Within DFT-r2SCAN, CaMoO4 (P2_1/c, #14) is found to have a lowest q = 0 optical phonon frequency ν_opt (minus sign if imaginary) of 12.06 cm⁻¹.

NbRuMo (P3m1, #156) was studied in DFT-PBEsol, where its lowest q = 0 optical phonon frequency ν_opt (minus sign if imaginary) equals 133.8 cm⁻¹.

Within DFT-PBEsol, RePd8 (I4/mmm, #139) is found to have a lowest q = 0 optical phonon frequency ν_opt (minus sign if imaginary) of 110.3 cm⁻¹.

Within PET-OMat-S (machine-learned potential), YAgAl (P6_3/mmc, #194) is found to have a lowest q = 0 optical phonon frequency ν_opt (minus sign if imaginary) of 42.27 cm⁻¹.

NaBiZr2O6 (Imm2) was studied in DFT-r2SCAN, where its lowest q = 0 optical phonon frequency ν_opt (minus sign if imaginary) equals 17.46 cm⁻¹, its ε∞ (isotropic average) equals 4.992 and its directionally averaged long-wavelength refractive index equals 2.234.

Within DFT-PBEsol, KNaYScSe4 (P2/m, #10) is found to have a lowest q = 0 optical phonon frequency ν_opt (minus sign if imaginary) of 73.25 cm⁻¹, an ε∞ (isotropic average) of 6.451 and a directionally averaged long-wavelength refractive index of 2.540.

KLuRuH6 (F-43m) was studied in DFT-PBEsol, where its lowest q = 0 optical phonon frequency ν_opt (minus sign if imaginary) equals 92.33 cm⁻¹, its ε∞ (isotropic average) equals 5.461, its directionally averaged long-wavelength refractive index equals 2.337 and its birefringence n∥ − n⊥ relative to the optic axis equals 0.000.

Within DFT-PBEsol, K2ScSbTe3S (Pm) (+2.4% uniaxial strain along [001], other dimensions held) is found to have a lowest q = 0 optical phonon frequency ν_opt (minus sign if imaginary) of 45.98 cm⁻¹, an ε∞ (isotropic average) of 9.559 and a directionally averaged long-wavelength refractive index of 3.092.

Within EAM (force field), Ni5PdCu2 (I4/mmm) is found to have a lowest q = 0 optical phonon frequency ν_opt (minus sign if imaginary) of 102.7 cm⁻¹.

VPbO2 (R-3m, #166) (+2% strain along [11-20], no Poisson relaxation) was studied in SevenNet-l3i5 (machine-learned potential), where its lowest q = 0 optical phonon frequency ν_opt (minus sign if imaginary) equals 49.58 cm⁻¹.

RbBaF3 (R3c) was studied in DFT-HSE06, where its lowest q = 0 optical phonon frequency ν_opt (minus sign if imaginary) equals 70.91 cm⁻¹.

SbSeCl (C2/m) (+2% biaxial strain in the (100) plane) was studied in PET-MAD-S 1.6+D3(BJ) (machine-learned potential), where its lowest q = 0 optical phonon frequency ν_opt (minus sign if imaginary) equals 24.74 cm⁻¹.

BaAg2Ga2 (I4/mmm, #139) was studied in DFT-HSE06, where its lowest q = 0 optical phonon frequency ν_opt (minus sign if imaginary) equals 31.60 cm⁻¹.

Within DFT-HSE06, CaIn2O4 (Fd-3m) is found to have a lowest q = 0 optical phonon frequency ν_opt (minus sign if imaginary) of 97.09 cm⁻¹.

elpasolite K2LiAlH6 (ε_biax = +1.6% in the (001) plane) was studied in DFT-r2SCAN, where its lowest q = 0 optical phonon frequency ν_opt (minus sign if imaginary) equals 147.7 cm⁻¹, its ε∞ (isotropic average) equals 3.245, its directionally averaged long-wavelength refractive index equals 1.802 and its birefringence n∥ − n⊥ relative to the optic axis equals -0.014.

Within DFT-PBEsol, Au2AgSn (P4/mmm, #123) is found to have a lowest q = 0 optical phonon frequency ν_opt (minus sign if imaginary) of 59.90 cm⁻¹.